First-principles data

r2SCAN+rVV10 gives ZrSi2 (space group Cmcm) (partner: Al(111), face: (0 2 1)) a DFT (r2SCAN+rVV10) work of adhesion to the aluminum (111) surface of 2.04 J/m², a wetting ratio W_ad/2γ with Al(111) (r²SCAN+rVV10) of 0.93 and an Al(111) interface energy σ_int from r2SCAN+rVV10 of 0.73 J/m².